Computed values

When a Ti₂GaC(0001) contact to tellurium dioxide (100) is calculated with r2SCAN+rVV10 with HSE06 band edges (remark: this method failed a lab check: a barrier's change between two metals on one substrate), the electron barrier is 2.63 eV and the hole barrier is 1.50 eV.
We ran r2SCAN+rVV10 with HSE06 band edges on a Hf₃AlN(001) contact to cubic carbon(111) (remark: this method failed a lab check: a barrier's change between two metals on one substrate) and found that its electron barrier is 4.07 eV and its hole barrier is 1.23 eV.
When NiGe on AlAs(001) is calculated with r2SCAN with HSE06 band edges (remark: this method failed a lab check: a barrier's change between two contacts on one III–V crystal; this method failed a lab check: a barrier's change between two nitrides or other such compounds on Si or Ge), the electron barrier is 0.834 eV and the hole barrier is 1.16 eV.
When Ca5Si3 on Si(001) is calculated with r2SCAN with HSE06 band edges, the electron barrier is 0.614 eV and the hole barrier is 0.505 eV.
We ran r2SCAN with hybrid band edges on a film of a-Al₀.₈Sc₀.₂O₀.₉₁N₀.₃₉ on gallium nitride (remark: a learned potential made the glass; this method failed a lab check: barrier for electrons) and found that its electron barrier is 1.613 eV.
We ran r2SCAN with HSE06 band edges on erbium monosilicide/silicon(100), with Ba segregated at the interface (remark: this method failed its lab check; 4f levels left out) and found that its electron barrier is 0.44 eV and its hole barrier is 0.68 eV.
We ran r2SCAN+rVV10 with HSE06 band edges on a platinum(111) contact to lithium antimonide (111) (remark: this method failed a lab check: a barrier's change between two metals on one substrate) and found that its electron barrier is 1.05 eV and its hole barrier is -0.0172 eV.
When a diplatinum silicide (101) contact to calcium orthogermanate (101) is calculated with r2SCAN+rVV10 with HSE06 band edges (remark: this method failed a lab check: a barrier's change between two metals on one substrate), the electron barrier is 2.53 eV and the hole barrier is 2.92 eV.
When a tantalum diboride (0001) contact to palladium tetrafluoride (100) is calculated with r2SCAN+rVV10 with HSE06 band edges (remark: this method failed a lab check: a barrier's change between two metals on one substrate), the electron barrier is 1.51 eV and the hole barrier is 1.45 eV.
We ran r2SCAN with HSE06 band edges on Pt₂Ga₃/β-Ga₂O₃(100) (remark: this method failed its lab check) and found that its electron barrier is 0.45 eV and its hole barrier is 3.74 eV.
We ran DFT-HSE06 on C54-TiSi₂(010)/Si(001) interface with As substituted for Si (1.35×10¹⁴ per cm²) (remark: an idealized interface; the same calculation in r2SCAN failed its lab check) and found that its electron barrier is 0.38 eV and its hole barrier is 0.77 eV.
We ran r2SCAN with HSE06 band edges on PdCu on Si(001) (remark: this method failed its lab check) and found that its electron barrier is 0.59 eV and its hole barrier is 0.53 eV.
We ran r2SCAN with HSE06 band edges on Ti on InP(110) (remark: this method failed a lab check: a barrier's change between two contacts on one III–V crystal; this method failed a lab check: a barrier's change between two nitrides or other such compounds on Si or Ge) and found that its electron barrier is 0.23 eV and its hole barrier is 1.10 eV. Experiment gives Ti on InP a Schottky barrier for electrons of 0.51 eV ((100) face, 300 K, n-type, chemically etched surface, Au/Ti contact, I-V) and a Schottky barrier for holes of 0.74 eV (p-type).
We ran r2SCAN+rVV10 with HSE06 band edges on P-6m2 WN(0001) on P63mc CdSe(10-10) (remark: this method failed a lab check: a barrier's change between two metals on one substrate) and found that its electron barrier is 0.17 eV and its hole barrier is 1.29 eV.
When a LaPt₂(110) contact to strontium metatantalate (100) is calculated with r2SCAN+rVV10 with HSE06 band edges (remark: this method failed a lab check: a barrier's change between two metals on one substrate), the electron barrier is 0.33 eV and the hole barrier is 4.47 eV.
We ran r2SCAN+rVV10 with HSE06 band edges on I41/amd Mo2N(001) on F-43m CdS(100) (remark: this method failed a lab check: a barrier's change between two metals on one substrate) and found that its electron barrier is 0.45 eV and its hole barrier is 1.66 eV.